Q: What does r2SCAN give for C-type lutetium pyrosilicate (temperature: 300)?
A: The r2SCAN Boltzmann-transport lattice thermal conductivity κl along the best-conducting direction at 300 K is 11.29 W m-1 K-1, the κ_lat along the lowest-conductivity axis (T = 300 K, BTE, r²SCAN) is 7.11 W m-1 K-1, the κL anisotropy (max/min) at 300 K from the r²SCAN phonon BTE is 1.59, the isotope-pure κph at T = 300 K, averaged over directions (BTE, r2SCAN) is 9.24 W m-1 K-1, the average phonon broadening relative to mode frequency at 300 K from the BTE with the r2SCAN functional is 1.6 % and the r2SCAN BTE coherent share of κ_lat at 300 K is 2 %.